DFT results

crystal	symmetry	theory	remark	result
LuCoIrGe2	#119	HSE06	-	conventional cell volume 162.3 Å³; number of atoms in the cell 10; volume per atom 16.23 Å³
Ca4PAsBr2	#10	PET-OMAD-S (machine-learned potential)	-	conventional cell volume (Z = 1) 213.9 Å³; volume per atom 26.74 Å³
SrRhO3	#194	WC	-	conventional cell volume (10 atoms) 129.6 Å³; volume per atom 12.96 Å³
MnCrGeO6	#102	r2SCAN+U	-	conventional cell volume (Z = 2) 168.1 Å³
Ti3Au	#139	EAM (force field)	doubtful: it relaxed to a cell whose proportions differ from the given one's by over 8%	conventional cell volume 144.7 Å³; number of formula units Z 2; volume per atom 18.08 Å³
Ga4AlAs5	#82	GGA-PBEsol	-	conventional cell volume 460.4 Å³; number of atoms in the cell 20
BaSnF6 (barium hexafluorostannate)	#166	LDA	-	conventional cell volume (hexagonal axes) 339.1 Å³; number of atoms in the cell 24
Ag7NbS6	#1	r²SCAN	-	conventional cell volume (14 atoms) 297.2 Å³; volume per atom 21.23 Å³
MgS (magnesium sulphide)	#136	GGA-PBEsol	-	conventional cell volume 188.0 Å³; number of formula units Z 4
K2WCl6 (potassium hexachlorotungstate(IV))	#225	PET-OMat-S (machine-learned potential)	-	conventional cell volume 1020 Å³; number of atoms in the cell 36
CsNiCrF6	Imma	r²SCAN	-	conventional cell volume (Z = 4) 543.6 Å³
LiCuO2	#58	r²SCAN	-	conventional cell volume (Z = 2) 72.24 Å³; volume per atom 9.030 Å³
Cs5Ag5ZnAs4	#10	r2SCAN+rVV10	-	conventional cell volume 519.0 Å³; number of atoms in the cell 15; volume per atom 34.60 Å³
TaGe	F-43m	GGA-PBE	-	conventional cell volume (Z = 4) 200.4 Å³
Cu4Al3	Immm	HSE06	doubtful: it relaxed to a cell whose proportions differ from the given one's by over 8%	conventional cell volume (14 atoms) 183.8 Å³
InS (indium monosulfide)	#12	r2SCAN+D3(BJ)	-	conventional cell volume 212.0 Å³; number of formula units Z 4
TiCr2AlC2 (chromium titanium aluminum carbide)	#194	GGA-PBEsol	-	conventional cell volume 127.0 Å³; number of atoms in the cell 12; volume per atom 10.58 Å³
MgCeLuGe2	#65	SevenNet-l3i5 (machine-learned potential)	-	conventional cell volume (Z = 4) 454.8 Å³
RbS	#152	r2SCAN+rVV10	-	conventional cell volume 421.8 Å³; number of atoms in the cell 12; volume per atom 35.15 Å³
CsRb3NaI3	#221	r2SCAN+rVV10	-	conventional cell volume 439.2 Å³; number of formula units Z 1; volume per atom 54.90 Å³
CoPd2Se4	#12	r²SCAN	-	conventional cell volume (14 atoms) 253.1 Å³
tetrataenite (NiFe)	-	GGA-PBE	-	conventional cell volume 22.62 Å³; number of formula units Z 1
Ba2Ca2Cd2AsPBi2	Cm	MACE-MPA-0+D3(BJ) (machine-learned potential)	-	conventional cell volume (20 atoms) 601.8 Å³; volume per atom 30.09 Å³
BiPtS	#198	r²SCAN	-	conventional cell volume (Z = 4) 256.4 Å³